crystal & symmetry & functional & result \\
\hline
monoclinic BaY2Si3O10 & P21/m & r2SCAN & b-axis hole effective mass 4.5 m₀; effective hole mass along a direction tilted 13° from the c axis 6.4 m₀; effective hole mass along a direction tilted 13° from the normal to the b–c plane 13 m₀ \\
Tl2Fe2Br7 & Cm & r²SCAN+U+rVV10 & effective hole mass along a direction 2° from the a axis 2.8 m₀; b-axis hole effective mass 4.6 m₀; hole effective mass at 2° from the normal to the ab plane 9.3 m₀ \\